{"compound": "BaKSb", "space_group": "#216", "method": "DFT (PBEsol)", "unit cell volume (12 atoms) [Å³]": 535.6}
{"compound": "InAlP2", "space_group": "R3m", "method": "r2SCAN+rVV10", "unit-cell volume (hexagonal axes, 24 atoms) [Å³]": 549.0}
{"compound": "CeNa2S4Sr", "space_group": "#10", "method": "r2SCAN meta-GGA", "volume of the conventional unit cell [Å³]": 197.2, "number of atoms in the cell": 8}
{"compound": "H2ISc", "space_group": "#36", "method": "r2SCAN+rVV10", "volume of the conventional unit cell (Z = 4) [Å³]": 297.3, "volume per atom [Å³]": 18.58}
{"compound": "CaPb3", "space_group": "#221", "method": "SCAN", "unit cell volume [Å³]": 116.6, "number of formula units Z": 1, "volume per atom [Å³]": 29.14}
{"compound": "Al2CuRu", "space_group": "#123", "method": "PET-OMat-S (machine-learned potential)", "unit cell volume [Å³]": 53.68, "number of formula units Z": 1, "volume per atom [Å³]": 13.42}
{"compound": "bcc Sn", "space_group": "Im-3m", "method": "DFT (PBEsol)", "volume of the unit cell (2 atoms) [Å³]": 52.32}
{"compound": "BPtV", "space_group": "#63", "method": "r2SCAN meta-GGA", "unit-cell volume (Z = 4) [Å³]": 134.3}
{"compound": "face-centered cubic Pb", "method": "PET-MAD-S 1.6 (machine-learned potential)", "unit-cell volume (4 atoms) [Å³]": 125.1, "volume per atom [Å³]": 31.27}
{"compound": "BaBiO6SbSr", "space_group": "#216", "method": "HSE06 hybrid DFT", "unit cell volume (40 atoms) [Å³]": 617.9}
{"compound": "CaCdSSe", "space_group": "#25", "method": "revPBE", "volume of the conventional unit cell (4 atoms) [Å³]": 126.8}
{"compound": "Al6MoNb", "space_group": "#123", "method": "DFT (PBEsol)", "volume of the conventional unit cell (8 atoms) [Å³]": 121.9, "volume per atom [Å³]": 15.24}
{"compound": "RbS2Y", "space_group": "#166", "method": "DFT-LDA", "unit cell volume (hexagonal axes, Z = 3) [Å³]": 305.0, "volume per atom [Å³]": 25.42}
{"compound": "AlC2GeMo4", "space_group": "#187", "method": "r2SCAN meta-GGA", "volume of the unit cell [Å³]": 106.2, "number of formula units Z": 1}
{"compound": "ZnSiO3", "space_group": "R32", "method": "r2SCAN meta-GGA", "unit cell volume (hexagonal axes) [Å³]": 265.9, "number of atoms in the cell": 30}
{"compound": "H2Li2O", "space_group": "#129", "method": "rev-vdW-DF2", "volume of the unit cell [Å³]": 107.3, "number of atoms in the cell": 10}